According to mBEEF, Zr8Rh2CuAg in Pmmm (1/1 SL) has a density of states N(E) averaged over approximately EF ± 0.4 eV of 0.631 states/eV per atom.

According to r2SCAN, neutral iron on the indium site in Ti6FeIn2 in P-62m (27-atom simulation cell) has a density of states N(E) averaged over approximately EF ± 0.4 eV of 1.147 states/eV per atom.

At the r²SCAN-L level, Li2CaY3S6 in C2/m shows a density of states N(E) averaged over approximately EF ± 0.4 eV of 0.235 states/eV per atom.

According to MS-B86bl, an antimony-on-tin substitution in SnGe3 in I-42d (1 out of 8) has a density of states N(E) averaged over approximately EF ± 0.4 eV of 0.147 states/eV per atom.

According to r²SCAN+SOC, La6CuAuGa4 in I4/mmm has a density of states N(E) averaged over approximately EF ± 0.4 eV of 0.773 states/eV per atom.

At the PBEsol level, VSnS3Se in Ima2 (biaxially strained by -2% in the (001) plane) shows a density of states N(E) averaged over approximately EF ± 0.4 eV of 0.513 states/eV per atom, a spin polarisation near the Fermi level of 34.73 %, a largest local magnetic moment (spin contribution) of 0.795 μ_B, a ΔE vs. the undeformed cell of 3.676 meV/atom and an average in-plane stress (σxx + σyy)/2 (tensile > 0) of -1.419 GPa.

According to HSE06, a copper-on-silver substitution (next to 9 Ag and 5 Sc) in Sc2Ag3 in I4/mmm (1 out of 15) has a density of states N(E) averaged over approximately EF ± 0.4 eV of 0.477 states/eV per atom.

According to LDA, In6S2Se2Te5 in C2/m has a density of states N(E) averaged over approximately EF ± 0.4 eV of 0.272 states/eV per atom.